Q: What does PET-OMat-S (machine-learned potential) give for tetragonal In4GaN5 [No. 82]?
A: The cell volume V (20 atoms) is 302.6 Å³.

Task: estimate the PBEsol result for B82-Zr2Al [P63/mmc].
Answer: cell volume V (Z = 2) 119.8 Å³ and volume per atom 19.96 Å³

Q: What does r²SCAN+U give for orthorhombic CsU2O6 [No. 74]?
A: The cell volume is 705.2 Å³ and the number of atoms in the cell is 36.

Task: estimate the PBEsol result for tetragonal YScAuGa [No. 111].
Answer: unit cell volume (Z = 4) 329.2 Å³

Q: What does MS-B86bl give for hexagonal Li3Lu3Zn2Ag [No. 189]?
A: The volume of the unit cell (Z = 1) is 184.0 Å³ and the volume per atom is 20.44 Å³.

Q: What does PBEsol give for cubic TiPd5 [No. 216]?
A: The volume of the conventional unit cell is 368.8 Å³ and the number of formula units Z is 4.

Task: estimate the vdW-DF-cx result for PtMoSe2Te2 [Pm].
Answer: unit cell volume (Z = 1) 142.0 Å³

Q: What does r²SCANh give for trigonal NaLiGeF6 [No. 163]?
A: The unit cell volume (18 atoms) is 211.1 Å³.

Task: estimate the PBE result for Ag2O [P3121].
Answer: unit cell volume 266.8 Å³ and number of formula units Z 6

Task: estimate the r2SCAN result for orthorhombic MnZn2As2 [No. 72].
Answer: conventional cell volume (20 atoms) 408.6 Å³ and volume per atom 20.43 Å³

Q: What does r²SCAN+rVV10 give for Ta4CN [P312]?
A: The cell volume V is 241.4 Å³ and the number of atoms in the cell is 18.

Q: What does r2SCAN give for tetragonal V5Mo4Au [No. 123]?
A: The volume of the conventional unit cell is 146.3 Å³ and the number of atoms in the cell is 10.

Task: estimate the PBE+D3(BJ) result for trigonal ZnAl2SnO6 [No. 164].
Answer: unit cell volume (10 atoms) 113.3 Å³

Q: What does SevenNet-l3i5 (machine-learned potential) give for rhombohedral KGdOSe [No. 160]?
A: The conventional cell volume (hexagonal axes, 12 atoms) is 273.3 Å³ and the volume per atom is 22.77 Å³.

Task: estimate the r²SCAN+U result for tetragonal KU2O6 [No. 139].
Answer: unit cell volume (36 atoms) 605.9 Å³

Task: estimate the PBEsol result for tetragonal Sr2Li2SiGe [No. 99].
Answer: cell volume 142.0 Å³ and number of formula units Z 1

Q: What does r²SCAN, at 300 K with vibrations give for α-beryllium dihydride?
A: The volume of the conventional unit cell is 297.0 Å³, the number of formula units Z is 12 and the volume per atom is 8.250 Å³.

Q: What does r²SCAN+rVV10 give for CaCdSnCl6 [P-31c]?
A: The conventional cell volume (18 atoms) is 490.1 Å³.

Task: estimate the r2SCAN result for cubic CdPb3Se4 [No. 221].
Answer: unit cell volume (8 atoms) 223.6 Å³ and volume per atom 27.94 Å³

Task: estimate the PBEsol+U result for Ca2ZrMnO6 [Fm-3m] (remark: not the ground state).
Answer: unit-cell volume (Z = 4) 475.4 Å³

Task: estimate the PET-OMat-S (machine-learned potential) result for orthorhombic In5Sb3Se3 [No. 25].
Answer: cell volume (Z = 1) 394.6 Å³ and volume per atom 35.88 Å³

Q: What does PBEsol give for orthorhombic niobium trialuminide [No. 65]?
A: The unit-cell volume (8 atoms) is 129.1 Å³.

Task: estimate the LDA result for PbHgZn3S5 [R3m].
Answer: cell volume (hexagonal axes, Z = 3) 676.7 Å³

Q: What does r2SCAN give for SrZnBiF [P4/nmm]?
A: The volume of the conventional unit cell is 182.3 Å³ and the number of formula units Z is 2.

Task: estimate the r2SCAN result for cubic calcium zirconium trioxide.
Answer: volume of the conventional unit cell (5 atoms) 69.63 Å³

Q: What does rVV10 give for Ge2SbInSe5 [P3m1]?
A: The conventional cell volume (Z = 1) is 231.0 Å³.

Task: estimate the PBEsol result for BiFeO3 [R3m].
Answer: volume of the unit cell (hexagonal axes) 174.9 Å³ and number of formula units Z 3

Q: What does r2SCAN give for rhombohedral niobium(II) oxide [No. 166]?
A: The volume of the unit cell (hexagonal axes, 6 atoms) is 65.18 Å³.

Task: estimate the PBEsol result for FeB [Pnma].
Answer: cell volume (8 atoms) 61.68 Å³

Q: What does PBE give for cubic Eu2HgAl [No. 225]?
A: The cell volume V (16 atoms) is 454.2 Å³ and the volume per atom is 28.38 Å³.

Task: estimate the r2SCAN result for trigonal MgZn2SeTe2 [No. 156].
Answer: volume of the unit cell 168.3 Å³ and number of atoms in the cell 6

Task: estimate the r2SCAN result for cubic Ag4Ru6O19 [No. 197].
Answer: unit-cell volume 741.2 Å³ and number of atoms in the cell 58